Calculated properties

SCAN+rVV10 predicts that TlCrO2Cl2 (space group Pmm2) (no spin) has a ΔE vs. ferromagnetic start of 1695 meV per Cr atom.
OFR2 predicts that Cr3Te2Se2 (space group C2/m) (no spin) (remark: doubtful: it includes the strain energy of another functional's geometry) has a ΔE vs. ferromagnetic start of 731.3 meV per Cr atom.